Simulation summary

r2SCAN meta-GGA run on ThNi₂Ge₂ in I4/mmm finished: volume of the conventional unit cell (10 atoms) = 167.5 Å³
DFT (PBEsol) run on Ni₂V₂O₇ in C2/m finished: volume of the conventional unit cell = 250.9 Å³, number of atoms in the cell = 22, volume per atom = 11.40 Å³
r2SCAN+rVV10 run on KAu₂I₃ in C2/m finished: volume of the conventional unit cell (Z = 4) = 949.0 Å³
MS2 run on GaAl₃As₃Sb in P3m1 finished: volume of the conventional unit cell = 195.7 Å³, number of formula units Z = 1
PET-MAD-S 1.6 (machine-learned potential) run on Hf2PSe in R3m finished: volume of the conventional unit cell (hexagonal axes, Z = 3) = 225.5 Å³
r2SCANh run on Tl₂Re₃Se₆ in C2/c finished: volume of the conventional unit cell = 2159 Å³, number of atoms in the cell = 88
rev-vdW-DF2 run on Mg₃CdSTe₃ in R3m finished: volume of the conventional unit cell (hexagonal axes) = 766.7 Å³, number of formula units Z = 3, volume per atom = 31.94 Å³
r2SCAN meta-GGA run on Zr₃Nb₃N₄O₆ in Amm2 finished: volume of the conventional unit cell (32 atoms) = 436.0 Å³
PET-OMAD-S (machine-learned potential) run on Pb₂CSi in P-4m2 finished: volume of the conventional unit cell = 94.35 Å³, number of formula units Z = 1, volume per atom = 23.59 Å³
r2SCAN meta-GGA run on HfCo₄Al₅ in P4/mmm finished: volume of the conventional unit cell = 126.1 Å³, number of atoms in the cell = 10
r2SCAN meta-GGA run on Os2HfGe in Fm-3m finished: volume of the conventional unit cell (Z = 4) = 245.9 Å³, volume per atom = 15.37 Å³
r2SCAN meta-GGA run on In5GaAl2P6Sb2 in Pm finished: volume of the conventional unit cell = 411.8 Å³, number of formula units Z = 1
PET-OMat-S (machine-learned potential) run on LaZn₂ in P6/mmm finished: volume of the conventional unit cell (3 atoms) = 69.52 Å³
r2SCAN+U run on FeMoO₄ in Cmcm finished: volume of the conventional unit cell (Z = 4) = 327.8 Å³, volume per atom = 13.66 Å³
DFT (PBEsol) run on Al₄BAs₃Sb₂ in Cm finished: volume of the conventional unit cell = 459.5 Å³, number of atoms in the cell = 20
rVV10 run on TiS₂ in P6₃mc finished: volume of the conventional unit cell (6 atoms) = 119.5 Å³, volume per atom = 19.92 Å³